Calculated properties

DFT-r2SCAN predicts that Sc3CO2 [Immm] has an electron–phonon coupling constant times mean square phonon energy in r2SCAN of 684 meV² and an ω_log (r2SCAN) of 44.3 meV.
DFT-r2SCAN gives Ti₄BN₂ [Cmcm] an electron–phonon coupling constant times mean square phonon energy in r2SCAN of 605 meV² and a logarithmic average phonon frequency ω_log of 35.3 meV.
DFT-r2SCAN predicts that Rb6KO [C2/c] has an electron–phonon coupling constant times mean square phonon energy in r2SCAN of 14 meV² and an ω_log (r2SCAN) of 5.1 meV.
DFT-r2SCAN gives Sc₄SiTe₃ [P2/c] an electron–phonon coupling constant times mean square phonon energy in r2SCAN of 99 meV² and a logarithmic average phonon frequency ω_log of 17.5 meV.